First-principles data

[rev-vdW-DF2] Sn3TeS3Se2 (P3m1, trigonal): unit cell volume = 229.8 Å³, number of formula units Z = 1
[r2SCAN+rVV10] Ba3Au4Sb4 (barium gold antimonide) (Immm, orthorhombic): unit cell volume = 603.9 Å³, number of formula units Z = 2